formula & symmetry & system & theory & coefficient of the T-linear term in the electronic heat capacity [mJ/(mol K²)] \\
\hline
TaNbP2 & Pmm2 & -0.75% biaxial strain in the (010) plane & PBEsol+DMFT & 0.444 \\